DFT results

Cr2(CN2)3 [R-3c], at 300 K by r2SCAN meta-GGA → isochoric heat capacity per unit volume 2.30 MJ/(m³ K)